First-principles data

Hg2Br3F (C2/m); r2SCAN+rVV10; magnetic moment 0.00 μB per formula unit
Sr3GeO (R-3); r2SCAN+rVV10 (remark: the magnetic order is undecided); total spin moment 0.00 μB per formula unit
trigonal Ag2 Ni7 Ru3 (P3m1, #156); r2SCAN (remark: another spin order may be lower); total spin moment 3.30 μB per formula unit
monoclinic Mg1 Na2 S4 Si1 (C2/c, #15); r2SCAN+rVV10; magnetic moment per formula unit 0.00 μB
trigonal F1 K2 S2 V1 (P-3m1, #164); r2SCAN+rVV10 (remark: the magnetic order is undecided); total spin moment per formula unit 0.00 μB
orthorhombic Fe1 Mn1 Pd1 Pt1 (Pmmm, #47); LDA (remark: not the ground state); total magnetic moment per formula unit 5.71 μB
orthorhombic Cs2 O4 Zn3 (Ibam, #72); HSE06; total spin moment 0.00 μB per formula unit
YFe5O8 (F-43m); r2SCAN; M_tot 13.29 μB per formula unit
cubic Al12 Cu12 Li5 (I-43m, #217); r2SCAN; M_tot 0.00 μB per formula unit
tetragonal Pd5 Si1 Ti1 (P4/mmm, #123); PBEsol; total magnetic moment 0.00 μB per formula unit
Y2HfNi9 (R-3m); r2SCAN; total magnetic moment 1.66 μB per formula unit
CsNaRuBr6 (C2); r2SCAN+rVV10; total magnetic moment 0.00 μB/formula unit